Calculated properties

Formula & Symmetry & Functional & Result \\
\hline
TlLi$_{2}$AsSe$_{3}$S & Cm & SCAN0 & volume of the conventional unit cell (Z = 2) 393.9 Å³ \\
MgAgF$_{6}$ & P-31c & r2SCAN & volume of the conventional unit cell 194.4 Å³; number of atoms in the cell 16 \\
rock-salt ScSb & Fm-3m & LDA & volume of the conventional unit cell 189.2 Å³; number of atoms in the cell 8; volume per atom 23.65 Å³ \\
Al4PAs2Sb & Cm & PET-MAD-S 1.6+D3(BJ) (machine-learned potential) & volume of the conventional unit cell 375.6 Å³; number of atoms in the cell 16; volume per atom 23.48 Å³ \\
Sr$_{6}$SeTe$_{5}$ & C2/m & PET-MAD-S 1.6+D3(BJ) (machine-learned potential) & volume of the conventional unit cell (24 atoms) 854.0 Å³; volume per atom 35.58 Å³ \\
MoSSe & Pnnm & HSE06+D3 & volume of the conventional unit cell 227.2 Å³; number of atoms in the cell 12; volume per atom 18.94 Å³ \\
Al$_{3}$NiRhPt & P4mm & HISS+SOC & volume of the conventional unit cell (Z = 1) 77.68 Å³ \\
cubic perovskite monostrontium ruthenate & - & PBEsol & volume of the conventional unit cell 59.64 Å³; number of atoms in the cell 5; volume per atom 11.93 Å³ \\
CdIrCa$_{2}$C & P4/mmm & HSEsol & volume of the conventional unit cell (Z = 1) 100.3 Å³ \\
LiTiO2 & I41/amd & r2SCAN & volume of the conventional unit cell (Z = 4) 137.9 Å³; volume per atom 8.620 Å³ \\
In$_{3}$Zr$_{2}$ & P4/m & PBEsol & volume of the conventional unit cell (Z = 2) 215.1 Å³ \\
karrooite (magnesium dititanate) & Cmcm & PBE & volume of the conventional unit cell (32 atoms) 371.3 Å³ \\